DFT results

Crystal & Space group & Case & Theory & Remark & Result \\
\hline
NaYSiO4 & Pnma, orthorhombic & - & r²SCAN & - & elastic tensor component C44 49.6 GPa; elastic tensor component C55 59.3 GPa; elastic tensor component C66 55.8 GPa \\
Na2MnGeO4 & Pc, monoclinic & - & r2SCAN+U & - & heat of formation -2.02 eV atom⁻¹ \\
FeNi3 & I4/mmm, tetragonal & S in dilute solid solution & r²SCAN & it replaces Ni; with a chemical potential of -0.05 eV for the replaced atom & ΔH_sol (elemental solute reference) 0.57 eV \\
PtCuAg & I4mm, tetragonal & - & r²SCAN & - & imaginary dielectric function ε_2 (interband only) at 0.5 eV 23; imaginary dielectric function ε_2 (interband only) at 0.75 eV 25; imaginary dielectric function ε_2 (interband only) at 1 eV 20; imaginary dielectric function ε_2 (interband only) at 1.25 eV 19; imaginary dielectric function ε_2 (interband only) at 1.5 eV 16; imaginary dielectric function ε_2 (interband only) at 2 eV 20 \\
As2Se3 & P-31c, trigonal & - & r2SCAN+rVV10 & - & L* (CIELAB colour) 81; a* -1; CIE 1976 b* coordinate 0.00; chroma in the CIE L*a*b* colour space 1 \\
CdB2O4 & Cccm, orthorhombic & ε_[100] = +1.6%, uniaxial & PET-OMat-S (machine-learned potential) & - & energy relative to the unstrained structure 3.287 meV/atom; σ_uniaxial (tensile > 0) 6.686 GPa \\
ScAuAl2 & Cmcm & - & r²SCAN & - & absorptive part ε_2 of the interband dielectric function averaged from 800 to 2500 nm 27 \\
Y3ONSe2 & C2/m & at 300 K & r²SCAN & - & κ_L along a in a single 100 nm grain 2.6 W m-1 K-1; lattice thermal conductivity along the b axis within a single 100 nm grain 5.0 W m-1 K-1; single-grain lattice thermal conductivity κ_l (c axis, 100 nm grain) 2.4 W m-1 K-1 \\
TaVAl6 & Cmmm & +2% biaxial strain in the (010) plane & PET-OMat-S (machine-learned potential) & - & energy relative to the unstrained structure 11.15 meV/atom; avg. in-plane stress (+ = tension) 5.588 GPa \\
Mn2SiSe4 & Pnma & - & r²SCAN & - & m*_DOS (electrons) 0.64 m0; N_C (300 K) 1.3e+19 cm⁻³; energy separation to the next conduction band of the same spin 0.28 eV; valence-band hole effective mass 0.84 m0; m_dh* 1.4 m0; effective valence band density of states (300 K) 4.2e+19 cm⁻³ \\
Ba2B2O5 & P21/c, monoclinic & - & r²SCAN & - & nearest-neighbour bond length d(B–O) 1.35 Å; nearest-neighbour bond length d(Ba–O) 2.62 Å \\
amorphous 67.5ZrO2·32.5Bi2O3 & - & - & r2SCAN+rVV10 & a learned potential made the glass & density 6.93 g/cc \\
PdAs2O6 & P-31m, trigonal & - & r²SCAN & - & density 6.15 g/cc; signed distance to the hull of all other phases (positive above) -22 meV/atom \\
MgMn4O4F6 & P1, triclinic & - & r2SCAN+U & - & shear elastic modulus 38.9 GPa; Young's modulus E 103 GPa; Poisson ratio 0.32; density 4.07 g/cc; hydrostatic bulk modulus 90.8 GPa; A^U 1.8 \\
CsScPt3 & P-3m1, trigonal & - & r2SCAN+rVV10 & - & bulk modulus K 26 GPa \\
La3Pd & Pnma & (100) surface, 7.2 Å film & HISS & - & D(E) averaged from about 0.2 eV below to about 0.2 eV above E_F 0.989 states/eV per atom \\